At the r2SCAN level, Na₂PtO₃ [Fddd] shows a mean Bader basin volume (Na) of 7.4 Å³, a mean Bader basin volume (Pt) of 13.2 Å³ and a mean Bader basin volume (O) of 12.9 Å³.
At the r2SCAN+rVV10 with HSE06 band edges level, P63cm GdInO3(11-20) on Pnma LaYO3(110) (remark: 4f levels left out) shows a valence offset (film less substrate) of -0.08 eV and a conduction offset (film less substrate) of -2.90 eV.
According to r2SCAN+rVV10 with HSE06 band edges, a film of lanthanum copper oxysulfide (001) on InGa₃N₄(010) [wurtzite (11-20)] has a valence offset (film less substrate) of 0.36 eV and a conduction offset (film less substrate) of 1.03 eV.
At the r2SCAN level, a v_{La}× center in LaPt [Cmcm] (24-atom supercell) shows a mean outward shift of the defect site's first shell of neighbours of 0.137 Å and a largest shift of a host atom of 0.308 Å.